DFT results

| compound | space group | case | theory | AMSET-predicted Seebeck coefficient α at 900 K for 10¹⁹ cm⁻³ electron doping [μV K⁻¹] | peak n-type thermoelectric power factor S²σ at 900 K from AMSET [μW/(cm K²)] | n-type PF_max at 900 K (AMSET, best axis) [μW/(cm K²)] | n-type power factor anisotropy at 900 K (AMSET, best-axis peak over worst-axis value at the same doping) | peak dimensionless figure of merit for electron carriers at 900 K with an assumed phonon thermal conductivity κ_ph |
|---|---|---|---|---|---|---|---|---|
| Mo1 Na1 O2 | P-1 | temperature: 900, bands: hse06, carriers: electrons, doping: 19 | AMSET without the carriers' screening of phonons (r2SCAN's bands fitted to HSE06's, with spin-orbit coupling) | -600 | 12.4 | 30.7 | 191.6 | 0.88 |